{"formula": "PSO", "sg": "I4/mmm", "xc": "DFT-PBEsol", "formation energy [eV/atom]": -0.30}
{"formula": "NiMo₀.₃₇₅W₀.₆₂₅O₄", "sg": "P2/c", "case": "random alloy", "xc": "r2SCAN+U", "formation energy [eV/atom]": -1.87}
{"formula": "VNb₂B₄", "sg": "Immm", "xc": "optB88-vdW", "remark": "doubtful: it includes the strain energy of another functional's geometry", "formation energy [eV/atom]": -0.68}
{"formula": "Zn0.75Mn0.25S", "sg": "F-43m", "case": "random alloy", "xc": "DFT (r2SCAN)", "formation energy [eV/atom]": -1.00}
{"formula": "V4GaSi", "sg": "P4/mmm", "xc": "hybrid DFT (HSE06)", "formation energy [eV/atom]": -0.42}
{"formula": "Al₄PSb₃", "sg": "Amm2", "xc": "AM05", "remark": "doubtful: it includes the strain energy of another functional's geometry", "formation energy [eV/atom]": -0.14}
{"formula": "FeMn", "sg": "P3̄m1", "xc": "RPA@PBEsol", "remark": "doubtful: it includes the strain energy of another functional's geometry", "formation energy [eV/atom]": 0.21}
{"formula": "Ag₂SrSe₂", "sg": "P3̄m1", "xc": "optB88-vdW", "formation energy [eV/atom]": -0.91}